Within r2SCAN, monoclinic Sc4SiTeSe2 (P2/m, no. 10) is found to have a volume of 21.8 Å³/atom. a film of Co2MnSi(111) on InGaO3(0001) was studied in r2SCAN+rVV10 (remark: this method failed a lab check: work of separation), where its work of separation equals 2.23 J/m². Measurements on ZrO2 (phase not stated) find a band gap of 5.8 eV. Within HSE06+D3(BJ), rhombohedral ZrO2 (R-3m, no. 166) is found to have a computed band gap of 5.46 eV. Ti2Fe3 (I4/mmm) was studied in r2SCAN, where its computed band gap equals 0.00 eV. a lead selenide (100)/xenon(100) stack was studied in r2SCAN+rVV10 with HSE06 band edges, where its valence offset (film less substrate) equals 3.63 eV and its conduction offset (film less substrate) equals -3.03 eV. Within r2SCAN, Ba2AgIn (P4/mmm) is found to have an interband ε2 (3 eV) of 6.8 and an interband ε2 (5 eV) of 3.7. Within r2SCAN+U, monoclinic La2ZnMnO6 (C2/m, no. 12) is found to have a net magnetic moment of 0.00 μB/atom. Within r2SCAN, orthorhombic Ag2GaS3 (Imm2, no. 44) is found to have a mean Bader basin volume (Ag) of 21.1 Å³, a mean Bader basin volume (Ga) of 12.6 Å³ and a mean Bader basin volume (S) of 25.5 Å³. orthorhombic Sr2CaS3 (Immm, no. 71) (at 600 K) was studied in r2SCAN+rVV10, where its lattice thermal conductivity within one 100 nm grain (a) equals 3.2 W/(m K), its lattice thermal conductivity within one 100 nm grain (b) equals 3.0 W/(m K) and its lattice thermal conductivity within one 100 nm grain (c) equals 2.3 W/(m K). L10 MnPt was studied in r2SCAN, where its rms displacement along one axis at 298 K (Mn) equals 0.067 Å and its rms displacement along one axis at 298 K (Pt) equals 0.062 Å. trigonal SrAg2S2 (P-3m1, no. 164) was studied in WC, where its mean electron effective mass equals 0.13 m_e. A S vacancy defect in monoclinic IrSiS (P21/c, no. 14) was studied in HSE06, where its transition level above valence band (-1/-2) equals 1.42 eV and its transition level below conduction band (-1/-2) equals 0.39 eV.